Computed values

Hf2Zr3P2Te4 (R-3m)
functional: r2SCAN+rVV10
centroid of the occupied Te 5s PDOS (EF = 0): -11.80 eV
occupation n_5p per Te atom: 4.3
centroid of the occupied Te 5p PDOS (EF = 0): -3.53 eV

HfZrCSe (P63mc)
functional: DFT (r2SCAN)
centroid of the occupied Se 4p PDOS (EF = 0): -4.93 eV

monoclinic AgSn2GeTe4 (#10)
functional: r2SCAN+rVV10
centroid of the occupied Ge 4s PDOS (EF = 0): -7.53 eV
occupation n_4p per Ge atom: 2.2
occupation n_5s per Te atom: 1.8
centroid of the occupied Te 5s PDOS (EF = 0): -11.44 eV
occupation n_5p per Te atom: 4.3
centroid of the occupied Te 5p PDOS (EF = 0): -3.00 eV

rhombohedral Y8BTe4S3 (#166)
functional: r2SCAN+rVV10
centroid of the occupied Te 5p PDOS (EF = 0): -3.92 eV
occupation n_3p per S atom: 4.6
centroid of the occupied S 3p PDOS (EF = 0): -5.39 eV

SrCuNpSe4 (P21/m)
functional: DFT (r2SCAN)
centroid of the occupied Se 4p PDOS (EF = 0): -2.69 eV

rhombohedral La8P3SeS4 (#166)
functional: r2SCAN+rVV10
centroid of the occupied Se 4p PDOS (EF = 0): -4.23 eV
occupation n_3p per S atom: 4.6
centroid of the occupied S 3p PDOS (EF = 0): -4.47 eV

La3PS2 (Immm)
functional: r2SCAN+rVV10
centroid of the occupied S 3p PDOS (EF = 0): -4.50 eV